{"compound": "cubic YPd₃(100) grown on orthorhombic SrH₂(011)", "method": "r2SCAN+rVV10", "remark": "this method failed a lab check: work of separation", "work per unit area to separate the interface into two free surfaces [J/m²]": 1.97}
{"compound": "cubic Ir(111) grown on hexagonal Sc₂O₂S(0001)", "method": "r2SCAN+rVV10", "remark": "this method failed a lab check: work of separation", "work per unit area to separate the interface into two free surfaces [J/m²]": 1.11}
{"compound": "B2 HoMg(100) grown on chalcopyrite AgAlTe₂(101)", "method": "r2SCAN+rVV10", "remark": "this method failed a lab check: work of separation", "work per unit area to separate the interface into two free surfaces [J/m²]": 2.11}
{"compound": "F-43m InP(110) on C2/m As2Te3(201)", "method": "r2SCAN+rVV10", "work per unit area to separate the interface into two free surfaces [J/m²]": 0.32, "d_min (film–substrate) [Å]": 2.50, "interfacial dipole [eV]": 0.28}